First-principles data

- KAlSe2 [C2/c]: r2SCANh theoretical Eg^dir 3.74 eV, density 3.29 g/cm3, E_compound − E_competing phases -120 meV atom⁻¹
- K3Si3B2O10Cl [P1]: hybrid DFT (HSE06) theoretical Eg^dir 6.68 eV
- NaInS2 [I41/amd]: hybrid DFT (HSE06) theoretical Eg^dir 2.73 eV
- LuAuO2 [R-3m]: hybrid DFT (HSE06) theoretical Eg^dir 3.54 eV, density 10.62 g/cm3, E_compound − E_competing phases 31 meV atom⁻¹
- CsSbS2 [C2/c]: hybrid DFT (HSE06) theoretical Eg^dir 2.62 eV
- Rb2AgAsSe4 [I-42m]: hybrid DFT (HSE06) theoretical Eg^dir 1.72 eV
- BeB2Se4 [I-4]: hybrid DFT (HSE06) theoretical Eg^dir 2.84 eV
- PbGaO(BO3) [P21/m]: hybrid DFT (HSE06) theoretical Eg^dir 3.17 eV
- RbSbBrF3 [P-1]: hybrid DFT (HSE06) theoretical Eg^dir 4.94 eV
- Cs2Se3S2 [Cmc21]: hybrid DFT (HSE06) theoretical Eg^dir 2.06 eV
- Cs2UO4 [I4/mmm]: hybrid DFT (HSE06) theoretical Eg^dir 3.81 eV
- SrBeBiH [P3m1]: hybrid DFT (HSE06) theoretical Eg^dir 2.48 eV